Computed values

P4/mmm TiAlN2(001) [rock salt (100)] on Pnma Ca2GeO4(101); r2SCAN+rVV10; shortest distance across: 1.84 Å; interface dipole: 2.24 eV
BaIr₂Cu (R3m); DFT-r2SCAN; absorption of a small sphere in water (400 to 700 nm): 13 μm²/μm³; absorption of a small sphere in water (700 to 1350 nm): 5.7 μm²/μm³
Mn₈FeCoZn₂ (I4/mmm); PET-OMat-S (machine-learned potential) (remark: not the ground state); shear modulus (Hill average): 64.49 GPa; Young's modulus (Hill average): 161.4 GPa; elastic constant C11: 149.1 GPa; elastic constant C12: 77.17 GPa; elastic constant C13: 90.31 GPa; elastic constant C33: 163.5 GPa
LaCuSe₂ (P2₁/c), Se vacancy, 4e (0.41, 0.11, 0.72), under optimal growth conditions for forming this defect; r2SCAN with HSE06 band edges (remark: further charges may be stable); formation energy with Fermi level at valence band top (charge +2): 1.16 eV; formation energy with Fermi level at valence band top (charge +1): 2.22 eV; formation energy with Fermi level at valence band top (charge 0): 3.02 eV